RbScSn2F8 (P-1) / r2SCAN meta-GGA / hole mass 3° off the c-axis: 0.67 m_0 / hole effective mass at 15° from the a axis: 2.4 m_0 / hole effective mass at 14° from the normal to the ac plane: 4.4 m_0
tetragonal bismuth oxybromide (P4/nmm), structure relaxed with r2SCAN+rVV10 / r2SCAN0 / calculated direct band gap: 4.25 eV; vs measured: smallest direct gap 3.0 eV (293 K, optical absorption)
YGe3 (Cmcm), wavelength: 633, thickness: 10 / DFT (PBEsol) / CIELAB b*: 6 / CIE 1976 a,b chroma: 6 / solar-weighted absorptance of a planar surface: 33 % / T_vis (daylight, 10 nm thick film): 22 % / hyperbolic bandwidth: 0.00 eV / difference in %R between polarizations (λ = 633 nm): 22 points
Co21Ga2B6 (Fm-3m) / r2SCAN meta-GGA / Fermi-level density of states: 0.89 per eV per atom
amorphous TiO (atomic ratio Ti:O = 33.3:66.7), Ge on the Ti site (Ge_{Ti}), ⟨…⟩ over sites / HSE06 hybrid DFT (remark: this method missed its lab check; a learned potential made the glass; only 2 of 6 sites gave a value) / vertical (Franck–Condon) +1 → 0 transition level above the VBM: 2.60 eV / vertical CTL (+1 → 0) depth from the CBM: 1.65 eV
BaCaAuN (Cmcm) / r2SCAN meta-GGA / bulk modulus K: 49 GPa
V2MoTe6 (C2/m), under uniaxial strain of -2.25% in the [010] direction / r2SCAN+D3(BJ) / lowest ω_opt(Γ) (< 0 if imaginary): 55.50 cm^-1
amorphous AlHfTiOx (Al:Hf:Ti = 46:27:27) / r2SCAN with HSE06's shift (remark: a learned potential made the glass) / calculated optical band gap Eg from the Tauc plot: 4.226 eV / n at 633 nm: 2.007